SnB₁₂Cl₁₂ (Cm, No. 8) by r²SCAN => volume of the conventional unit cell (Z = 2) 1064 Å³, volume per atom 21.29 Å³
TlTaS₃ (Pnma, No. 62) by r²SCAN0 => volume of the conventional unit cell (Z = 4) 475.0 Å³
TiN by rVV10 => cell volume (Z = 4) 78.12 Å³
bromoform (CHBr3) (P63) by MACE-MPA-0+D3(BJ) (machine-learned potential) => cell volume V 265.0 Å³, number of atoms in the cell 10
BaY₃Pd (Pm3̄m, No. 221) by r²SCAN => volume of the unit cell 177.1 Å³, number of atoms in the cell 5
IrCuAl2 (Fm-3m) by optB88-vdW => unit cell volume (16 atoms) 219.8 Å³
Rb₂TlSbO₃ (P2₁3, No. 198) by r²SCAN => unit cell volume 665.6 Å³, number of formula units Z 4, volume per atom 23.77 Å³
Mg₂Pd₃O₈ (C2/m, No. 12) by r²SCAN+rVV10 => unit cell volume (26 atoms) 290.2 Å³, volume per atom 11.16 Å³
CsCa4As3 (P4/mmm) by r²SCAN => unit cell volume (Z = 1) 291.3 Å³
Ag2GaSe2I (Cc) by r²SCAN+rVV10 => cell volume (Z = 4) 616.8 Å³
IrCu₃ (Pm3̄m, No. 221) by r²SCAN+rVV10 => volume of the conventional unit cell (4 atoms) 48.68 Å³, volume per atom 12.17 Å³
NaAlTe₂ (P3̄m1, No. 164) by r²SCAN => cell volume (4 atoms) 108.2 Å³, volume per atom 27.05 Å³
ordered Sr₂Zn₀.₅Cd₀.₅Bi₂ (Cm, No. 8) by r²SCAN+D3(BJ)-ATM+SOC => unit cell volume (20 atoms) 683.7 Å³, volume per atom 34.19 Å³
Ca₃La₂N₃ (I4/mmm, No. 139) by r²SCAN => cell volume V 360.0 Å³, number of atoms in the cell 16
ZrCuAl₂ (P4/mmm, No. 123) by OFR2 => unit cell volume 63.94 Å³, number of formula units Z 1
LuIn3 (Pm-3m) by GGA-PBE => unit cell volume 98.37 Å³, number of atoms in the cell 4